First-principles data

orthorhombic SrPd4B (Pnma) by r2SCAN (remark: metallic, and in good metals electrons carry most of the heat) -> Wiedemann–Franz estimate of κ_e at T = 300 K 38 W m⁻¹ K⁻¹, bulk-to-shear modulus ratio 2.65, longitudinal wave velocity 4.47 km s⁻¹, speed of sound (transverse waves) 2.24 km s⁻¹, v_m 2.51 km s⁻¹, Debye temperature T_D 293 K, glass limit of κ_lat 0.76 W m⁻¹ K⁻¹
rhombohedral Hf2BiP (R3m) by r2SCAN -> shortest Hf–P distance 2.55 Å, shortest Hf–Bi distance 3.00 Å
SiAlOxNy glass (Si:Al = 89:11, O:N = 65:35) by r2SCAN+rVV10 (remark: a learned potential made the glass) -> phonon heat capacity C_v(100 K) in the harmonic approximation 0.213 J/(g K), phonon heat capacity C_v(150 K) in the harmonic approximation 0.367 J/(g K), phonon heat capacity C_v(200 K) in the harmonic approximation 0.502 J/(g K), phonon heat capacity C_v(250 K) in the harmonic approximation 0.619 J/(g K), phonon heat capacity C_v(300 K) in the harmonic approximation 0.718 J/(g K), phonon heat capacity C_v(400 K) in the harmonic approximation 0.868 J/(g K)
monoclinic Zr2CoS4 (Cm), (0 1 0) surface, 5.4 Å thick by PBEsol -> surface energy σ 1.15 J/m^2
MgZnSe2 (P-421m), 2 + 2 superlattice by HSE06 -> formation enthalpy -1.10 eV atom⁻¹
monoclinic C6H9ClN2O2 (C2/c) by HSE06 -> theoretical lowest direct bandgap 5.52 eV, theoretical band gap with SOC 5.46 eV
ZrIr2Si2 (P4/nmm) by r2SCAN -> Drude plasma energy ħΩ_p 3.89 eV, rms band velocity at the Fermi level 3.86 ×10⁵ m/s, ρ_0 × λ 14.9 ×10⁻¹⁶ Ω m², lowest plasma frequency ω_p 2.88 eV, largest principal plasma frequency 4.31 eV, product of resistivity and electron mean free path along the most favourable axis 12.8 ×10⁻¹⁶ Ω m²
cubic Nb12RhGe3 (Fm-3) by r2SCAN -> shear modulus μ 85 GPa, elastic modulus 222 GPa
delafossite AgInO2 by TASK -> theoretical maximum gap around the Fermi energy 1.423 eV, theoretical electronic gap between occupied and empty levels 1.423 eV [measured: band gap 1.92 eV (α, delafossite)]
hexagonal Ba3MgSb2O9 (P6_3/mmc), (10-12) surface, outermost layer 2 O, subsurface a half-occupied layer of Ba4O2, O, Sb and BaO by r2SCAN -> filled surface-state position with respect to the VB maximum 0.72 eV, offset of the empty surface band minimum below the bulk CBM 0.12 eV, isotropic surface stress f (tensile positive) 0.7 N/m
Se8S (P2/c), temperature: 600, bands: hse06, carriers: electrons, doping: 19 by phonons at Γ and the response to a field (r2SCAN+rVV10) -> total (electronic + ionic) dielectric constant passed to AMSET 8.9, effective polar optical phonon energy ħω_po 16 meV
ZrSeSI2 (P-1) by r2SCAN+rVV10 shifted to the HSE06 gap -> theoretical blueshift of the absorption onset from the bandgap 0.11 eV, direct absorption edge (α = 10 μm⁻¹) 2.48 eV, direct absorption coefficient at 589 nm 1.3 per μm, ideal solar conversion efficiency of a 0.5 micron thick PV cell without phonon-assisted absorption 19.4 %
rhombohedral PtS2 (R-3m), hydrogen interstitial (H(i)) by r2SCAN+rVV10 with HSE06 band edges -> E_ZPL (hole capture, initial charge 0) 1.08 eV, relaxation energy for hole capture in charge state 0 0.66 eV, avg. phonon energy (h⁺ capture at q = 0) 20 meV, lower bound on the Huang–Rhys factor S for hole capture in charge state 0 33.9, classical barrier ΔE_b for non-radiative hole capture in the 0 charge state 0.07 eV
rhombohedral Mg2ScPd9 (R-3m), at 4 GPa by SOGGA11 -> D(E) averaged from about 0.4 eV below to about 0.4 eV above E_F 0.628 states/eV per atom
triclinic C18H20N2NiO4 (P-1) by r2SCAN+rVV10 -> mean Bader atomic volume of nitrogen 11.0 Å³, mean Bader atomic volume of hydrogen 5.9 Å³, mean Bader atomic volume of nickel 11.4 Å³, mean Bader atomic volume of carbon 9.5 Å³, mean Bader atomic volume of oxygen 14.3 Å³
hexagonal CaCuBi (P6_3/mmc) by r2SCAN+rVV10 -> solar energy absorption of an opaque layer 51 %, visible light transmission (VLT) through a 10 nm film 15 %, spectral extent of optical hyperbolicity 0.00 eV, mean imaginary part of the interband dielectric function from 800 to 2500 nm 4.3
delafossite PdCoO2 (R-3m), +1.5% axial strain in the [1-100] direction by HSE06 -> atomic volume 10.2 Å3/atom
Al0.53B0.4Si0.07O1.535 glass by r2SCAN+rVV10 (remark: a learned potential made the glass; this method failed its lab check; its conductivities tend to be low) -> Allen–Feldman thermal conductivity κ_AF at T = 600 K 1.18 W m⁻¹ K⁻¹
aragonite CaCO3 (Pnma), fluorine replacing oxygen (FO), 4c site (0.1, 0.25, 0.58), most favorable growth conditions for this defect by r2SCAN with HSE06 band edges (remark: further charges may be stable) -> defect formation energy ΔH_D,q (q = 0, E_F = E_V) 2.74 eV, defect formation energy ΔH_D,q (q = -1, E_F = E_V) 5.60 eV
tetragonal Sc4RhIn (P4/mmm), constrained to the Hf4RhIn lattice by r2SCAN -> lowest optical phonon frequency at Γ (imaginary shown as negative) 82.70 cm-1
Nb14IrPd (Cmmm) by r2SCAN -> shortest Nb–Ir distance 2.76 Å, shortest Nb–Nb distance 2.77 Å, shortest Nb–Pd distance 2.79 Å
P-6m2 TaN(11-20) on R-3 ZnGeO3(0001) by r2SCAN+rVV10 (remark: this method failed a lab check: work of separation) -> work of separation per unit area 1.85 J/m^2
monoclinic Ag5SeF2 (Cm) by r2SCAN -> Ag 4d partial density of states at the Fermi level per eV per Ag atom 0.047, Se 4p partial density of states at the Fermi level per eV per Se atom 0.45, F 2p partial density of states at the Fermi level per eV per F atom 0.056
Hf4MoIn3 (P4/mmm) by r2SCAN -> ε_2^inter(3 eV) 20, ε_2^inter(5 eV) 9.6
monoclinic Pd8Sb2Se (C2/m) by r2SCAN -> ρλ product along the least favorable axis 36.9 ×10⁻¹⁶ Ω m²
tetragonal ZnGeAs2 (P-4m2) by r2SCAN+rVV10 -> bulk modulus B 73 GPa
trigonal BaLaPt2Sb2 (P-3m1) by r2SCAN+rVV10 -> Drude plasma energy ħΩ_p 3.37 eV, rms band velocity at the Fermi level 6.95 ×10⁵ m/s, ρ_0 × λ 31.2 ×10⁻¹⁶ Ω m², lowest plasma frequency ω_p 0.44 eV, largest principal plasma frequency 4.12 eV, product of resistivity and electron mean free path along the most favourable axis 21.0 ×10⁻¹⁶ Ω m²
rhombohedral Li2SrZn2Ge2 (R-3m) by r2SCAN -> V_zz(Li) -0.02 ×10²¹ V/m², V_zz(Sr) -0.74 ×10²¹ V/m², EFG asymmetry parameter η at the Sr site 0.00, absolute value of eQV_zz/h at the strontium nucleus 5.44 MHz, Sr NQR frequency ν_NQR (highest line) 0.907 MHz, V_zz(Zn) 9.51 ×10²¹ V/m²
LaSc2Au4Zn (R-3m) by r2SCAN -> spectral extent of optical hyperbolicity 0.00 eV, mean imaginary part of the interband dielectric function from 800 to 2500 nm 50
tetragonal RaMn2Am2O7 (I4/mmm) by r2SCAN+U -> unsigned on-site spin magnetic moment (Mn, w/ SOC) 3.47 μB, unsigned on-site spin magnetic moment (Am, w/ SOC) 5.18 μB
tetragonal SrMgPt2Sn (I-4m2) by r2SCAN -> ε_2^inter(0.5 eV) 64, ε_2^inter(0.75 eV) 34, ε_2^inter(1 eV) 24, ε_2^inter(1.25 eV) 22, ε_2^inter(1.5 eV) 16, ε_2^inter(2 eV) 9.2
triclinic HgCd7Zn8Se8S8 (P1) by r2SCAN -> density 5.19 g/cm3, E_compound − E_competing phases 88 meV/atom, atomisation energy per atom 2.73 eV atom⁻¹